First-principles data

[r²SCAN] CaYAgZn [F-43m, #216]: density = 5.300 g/cm3, average nearest-neighbor distance ⟨dNN⟩ = 3.133 Å, cell length a = 7.235 Å, average Zn-site bond length (8 nearest neighbors) = 3.133 Å
[r²SCAN] ScMn4Ga8 [I4/mmm, #139]: density = 6.95 g/cm3, ΔE vs. competing phases = 58 meV/atom, cohesive energy of the solid = 3.30 eV atom⁻¹, electronic DOS g(EF) = 0.46 per eV per atom
[r²SCAN+U] TlCuO [Pnma, #62]: density = 7.87 g/cm3, ΔE vs. competing phases = 40 meV/atom
[r²SCAN] Ba4Sr6PdPt [Pmmm, #47], 1 + 1 superlattice: density = 3.737 g/cm3, average nearest-neighbor distance ⟨dNN⟩ = 3.489 Å, cell length a = 4.503 Å, b-axis lattice constant = 6.020 Å, unit-cell edge length c = 22.56 Å, mean Pd–neighbor distance (6 nearest neighbors) = 3.039 Å
[PBEsol] W8CoNi [P4/m, #83], 1 + 1 superlattice: density = 17.78 g/cm3, average nearest-neighbor distance ⟨dNN⟩ = 2.661 Å, cell length a = 6.845 Å, unit-cell edge length c = 3.166 Å, mean Ni–neighbor distance (8 nearest neighbors) = 2.670 Å, mean Co–neighbor distance (8 nearest neighbors) = 2.671 Å
[r²SCAN+U+rVV10] EuTi16Ge15O48 [R3, #146]: density = 4.23 g/cm3, ΔE vs. competing phases = 122 meV/atom
[HSE06] ScAgSe2 [P3m1, #156]: density = 5.380 g/cm3, average nearest-neighbor distance ⟨dNN⟩ = 2.641 Å, cell length a = 3.954 Å, unit-cell edge length c = 7.083 Å, d_avg (Se site to first-shell neighbours) = 2.719 Å [lab value: ScAgSe2 (orthorhombic, AgErSe2 type, P212121): density = 5.33 g/cm³ (X-ray density)]
[r²SCAN+rVV10] Fe4VSe5 [P21/m, #11]: density = 5.47 g/cm3, ΔE vs. competing phases = 39 meV/atom, cohesive energy of the solid = 4.30 eV atom⁻¹
[r²SCAN+rVV10] amorphous Si66Ge28Ca6 oxide (remark: a learned potential made the glass): density = 2.682 g/cm3, Young's modulus (Y) = 62.008 GPa, average cation coordination number = 4.127, mean bond length ⟨d⟩ = 1.722 Å, formation energy per atom = -2.630 eV atom⁻¹
[r²SCAN+U] HfTi3O8 [P2/c, #13]: density = 5.79 g/cm3, ΔE vs. competing phases = 22 meV/atom
[r²SCAN] amorphous Fe0.72B0.23Cu0.05 (remark: a learned potential made the glass): density = 7.354 g/cm3, average atomic coordination = 12.1, mean bond length ⟨d⟩ = 2.455 Å, formation energy per atom = 0.033 eV atom⁻¹
[r²SCAN+rVV10] MgGaAt5 [P-1]: density = 6.75 g/cm3, ΔE vs. competing phases = 34 meV/atom
[r²SCAN] CaAlGe [P-6m2, #187]: density = 3.41 g/cm3
[r²SCAN] Sr3Y2Mo3O6N6 [I4132, #214], no spin: density = 4.93 g/cm3, cohesive energy of the solid = 5.86 eV atom⁻¹
[r²SCAN] amorphous Zr0.63Ti0.27Al0.1 (remark: a learned potential made the glass): density = 5.789 g/cm3, formation energy per atom = 0.027 eV atom⁻¹
[r²SCAN+rVV10] TlGaSe2 [I4/mcm, #140]: density = 6.94 g/cm3, ΔE vs. competing phases = -81 meV/atom, cohesive energy of the solid = 3.37 eV atom⁻¹ [lab value: density = 6.72 g/cm³ (TlSe type, high-pressure form II, directly measured density)]